First-principles data

compound; space group; theory; result
AuPd2InSn4; P-3m1, no. 164; hybrid DFT (HSE06); "unit cell volume (Z = 1) 180.9 Å³; volume per atom 22.61 Å³"
TaMo3; Cmcm, no. 63; MACE-MPA-0 (machine-learned potential); "conventional cell volume 260.6 Å³; number of atoms in the cell 16"